Calculated properties

| compound | symmetry | theory | remark | result | lab value |
|---|---|---|---|---|---|
| Ag3Ni2F7 | No. 139 | r²SCAN+U and HSE06 | - | electronic dielectric constant 2.79; ionic permittivity 15.3; RI 1.67; optical anisotropy Δn 0.012; sub-gap reflectivity R 0.063; clamped-ion polarisability 13.9 Å³ per formula unit | - |
| Cu2InAlS4 | No. 82 | HSE06 | - | electronic dielectric constant 6.09; RI 2.47; optical anisotropy Δn 0.007; sub-gap reflectivity R 0.179; clamped-ion polarisability 23.7 Å³ per formula unit | - |
| SrSnS2 | No. 14 | HSE06 | - | electronic dielectric constant 7.27; RI 2.70; optical anisotropy Δn 0.094; sub-gap reflectivity R 0.211; clamped-ion polarisability 16.8 Å³ per formula unit | - |
| La2MnZrS6 | No. 14 | r²SCAN and HSE06 | - | electronic dielectric constant 7.20; ionic permittivity 18.8; RI 2.68; optical anisotropy Δn 0.096; sub-gap reflectivity R 0.209; clamped-ion polarisability 36.5 Å³ per formula unit | - |
| Ba4Ir3TaO12 | R-3m | HSE06 | - | electronic dielectric constant 6.01; RI 2.45; optical anisotropy Δn 0.756; sub-gap reflectivity R 0.177; clamped-ion polarisability 41.3 Å³ per formula unit | - |
| C6H3KN2O4 | No. 9 | r²SCAN and r²SCAN+rVV10 | - | electronic dielectric constant 2.65; ionic permittivity 19.1; RI 1.63; optical anisotropy Δn 0.350; sub-gap reflectivity R 0.057; clamped-ion polarisability 15.1 Å³ per formula unit | - |
| Ti2FePtSb2 | No. 122 | HSE06 | - | electronic dielectric constant 17.4; RI 4.18; optical anisotropy Δn 0.039; sub-gap reflectivity R 0.377; clamped-ion polarisability 22.2 Å³ per formula unit | - |
| beta-K2SO4-type cesium selenate | No. 62 | HSE06 | - | electronic dielectric constant 2.51; RI 1.58; optical anisotropy Δn 0.003; sub-gap reflectivity R 0.051; clamped-ion polarisability 12.2 Å³ per formula unit | refractive index = 1.59 (at 589 nm) |
| full-Heusler Sr2AuBi | - | r²SCAN and r²SCAN+rVV10 | - | electronic dielectric constant 21.9; ionic permittivity 10.6; RI 4.68; optical anisotropy Δn 0.000; sub-gap reflectivity R 0.420; clamped-ion polarisability 25.8 Å³ per formula unit | - |
| MgInGaSe4 | No. 82 | r²SCAN and r²SCAN+rVV10 | - | electronic dielectric constant 5.80; ionic permittivity 2.98; RI 2.41; optical anisotropy Δn 0.051; sub-gap reflectivity R 0.171; clamped-ion polarisability 27.7 Å³ per formula unit | - |
| Sn2TeSe6 | No. 12 | HSE06 | - | electronic dielectric constant 11.7; RI 3.42; optical anisotropy Δn 1.015; sub-gap reflectivity R 0.299; clamped-ion polarisability 45.2 Å³ per formula unit | - |
| BaY(PO4)2 | No. 12 | HSE06 | - | electronic dielectric constant 3.52; RI 1.88; optical anisotropy Δn 0.734; sub-gap reflectivity R 0.093; clamped-ion polarisability 20.8 Å³ per formula unit | - |
| nickel metavanadate | No. 14 | HSE06, on the structure from r²SCAN | - | electronic dielectric constant 6.05 | - |
| Ba3GeO5 | No. 160 | r2SCAN | has imaginary modes | electronic dielectric constant 3.37; RI 1.84; optical anisotropy Δn 0.013; sub-gap reflectivity R 0.087; clamped-ion polarisability 18.5 Å³ per formula unit; ω_LO,max 763 1/cm | Ba3GeO5 (tetragonal): refractive index = 1.91 (at 589 nm, greatest principal value) |
| gallium niobate | No. 13 | HSE06 | - | electronic dielectric constant 4.70; RI 2.17; optical anisotropy Δn 0.132; sub-gap reflectivity R 0.136; clamped-ion polarisability 8.39 Å³ per formula unit | - |
| huttonite (thorium silicate) | - | HSE06 | - | electronic dielectric constant 3.62; RI 1.90; optical anisotropy Δn 0.021; sub-gap reflectivity R 0.097; clamped-ion polarisability 8.30 Å³ per formula unit | refractive index = 1.9 (huttonite (monazite type), single crystal, at 589 nm, mean index, natural mineral) |
| AlSiO3 | No. 162 | HSE06 | - | electronic dielectric constant 2.90; RI 1.70; optical anisotropy Δn 0.012; sub-gap reflectivity R 0.068; clamped-ion polarisability 4.98 Å³ per formula unit | - |
| Ca5MgS6 | No. 12 | HSE06 | - | electronic dielectric constant 4.55; RI 2.13; optical anisotropy Δn 0.001; sub-gap reflectivity R 0.131; clamped-ion polarisability 34.5 Å³ per formula unit | - |
| Sr2PrSbO6 | No. 14 | r2SCAN | - | electronic dielectric constant 3.79; ionic permittivity 13.7; RI 1.95; optical anisotropy Δn 0.015; sub-gap reflectivity R 0.103; clamped-ion polarisability 17.2 Å³ per formula unit | - |
| brannerite-type MgV2O6 | C2/m | r²SCAN+U | - | electronic dielectric constant 4.69; min. optical phonon freq. (Γ point) 158 1/cm; top of the phonon spectrum at Γ with the LO–TO correction applied 1012 1/cm; frequency of the softest polar mode 179 1/cm; Δn(0) 1.59 | - |
| Tm2CuB4O10 | No. 14 | HSE06 | - | electronic dielectric constant 3.45; RI 1.86; optical anisotropy Δn 0.053; sub-gap reflectivity R 0.090; clamped-ion polarisability 16.1 Å³ per formula unit | - |
| Sb4O5F2 | No. 14 | HSE06 | - | electronic dielectric constant 3.84; RI 1.96; optical anisotropy Δn 0.146; sub-gap reflectivity R 0.105; clamped-ion polarisability 22.5 Å³ per formula unit | - |
| LiIrF6 | No. 148 | HSE06 | - | electronic dielectric constant 2.50; RI 1.58; optical anisotropy Δn 0.002; sub-gap reflectivity R 0.051; clamped-ion polarisability 7.82 Å³ per formula unit | - |
| Ba2MgS3 | No. 62 | HSE06 | - | electronic dielectric constant 4.45; RI 2.11; optical anisotropy Δn 0.002; sub-gap reflectivity R 0.127; clamped-ion polarisability 21.0 Å³ per formula unit | - |